compound; symmetry; theory; mean Bader basin volume (Pb) [Å³]; mean Bader basin volume (Te) [Å³]; mean Bader basin volume (Br) [Å³]
Br6 Pb4 Te1; No. 8; r²SCAN+rVV10; 25.8; 40.4; 33.2